Computed values

La2Y4Li5Au (I4/mmm) was studied in PBEsol, where its conventional cell volume (Z = 2) equals 598.1 Å³.
Within r2SCAN, HfTiZn (I4mm, no. 107) is found to have a conventional cell volume of 106.9 Å³ and a number of atoms in the cell of 6.
Within AM05, Cd2TiGeO6 (R3) is found to have a conventional cell volume (hexagonal axes, 30 atoms) of 351.4 Å³.
Ag2CdSiSSe3 (Cm, no. 8) was studied in SevenNet-0 (machine-learned potential), where its conventional cell volume (Z = 2) equals 411.6 Å³.
Within r2SCAN, Th2Ni3 (Cmcm, no. 63) is found to have a conventional cell volume (Z = 4) of 389.4 Å³.
Within PBEsol, cubic BaSnO3 (Pm-3m, no. 221) is found to have a conventional cell volume of 70.56 Å³ and a number of atoms in the cell of 5.
Within r2SCAN, Mg3HfZr (P63mc, no. 186) is found to have a conventional cell volume (Z = 2) of 221.3 Å³ and a volume per atom of 22.13 Å³.
wurtzite CdS was studied in r²SCAN+D4, where its conventional cell volume (Z = 2) equals 100.7 Å³.
Within r2SCAN, Sc5RuGa2 (Pbam, no. 55) is found to have a conventional cell volume of 315.2 Å³ and a number of atoms in the cell of 16.
Within r2SCAN, Cu3AsTe4 (I-42m, no. 121) is found to have a conventional cell volume of 423.5 Å³, a number of formula units Z of 2 and a volume per atom of 26.47 Å³.
Within r2SCAN, Nb3AlC2 (P63/mmc, no. 194) is found to have a conventional cell volume of 161.3 Å³ and a number of formula units Z of 2.
Mn4WN5 (I-4, no. 82) was studied in r2SCAN, where its conventional cell volume equals 242.2 Å³ and its number of formula units Z equals 2.
ScInGe2O7 (C2, no. 5) was studied in MACE-MPA-0 (machine-learned potential), where its conventional cell volume (Z = 2) equals 289.8 Å³ and its volume per atom equals 13.17 Å³.
Within r²SCAN+rVV10, K4Ag2InAlAs4 (I222, no. 23) is found to have a conventional cell volume of 616.3 Å³ and a number of atoms in the cell of 24.
Within r²SCAN+D3(BJ)-ATM, La2C (P-3m1, no. 164) is found to have a conventional cell volume of 81.88 Å³, a number of formula units Z of 1 and a volume per atom of 27.29 Å³.
Within r2SCAN, ScHf2NbC3N (Pmma, no. 51) is found to have a conventional cell volume of 189.9 Å³ and a number of formula units Z of 2.